Simulation summary

With r2SCAN, we obtain for cubic Sc3Cu3Sb4 (space group I-43d, no. 220) a unit cell volume (40 atoms) of 800.4 Å³.
Calculations on tetragonal Sr4SnP (space group P4/mmm, no. 123) with SevenNet-0 (machine-learned potential) yield a unit cell volume of 228.8 Å³ and a number of formula units Z of 1.
Calculations on tetragonal Hf3Ge2 (space group P4/mbm, no. 127) with SevenNet-l3i5 (machine-learned potential) yield a unit cell volume (10 atoms) of 190.9 Å³.
Calculations on trigonal Mo2CrTiN4 (space group P-3m1, no. 164) with r2SCAN+rVV10 yield a unit cell volume of 75.16 Å³ and a number of formula units Z of 1.
Calculations on hexagonal Sr2PdCuP2 (space group P-6m2, no. 187) with r2SCAN yield a unit cell volume (6 atoms) of 128.4 Å³.
Calculations on In2GaAlN4 (space group Pm) with HSE06 yield a unit cell volume (8 atoms) of 104.9 Å³ and a volume per atom of 13.11 Å³.
Calculations on Ga2HfO5 (space group Cmcm) with SevenNet-l3i5 (machine-learned potential) yield a unit cell volume of 396.2 Å³, a number of formula units Z of 4 and a volume per atom of 12.38 Å³.
With r2SCAN+U+rVV10, we obtain for triclinic CsTl2TiI6 (space group P1, no. 1) a unit cell volume (10 atoms) of 438.0 Å³.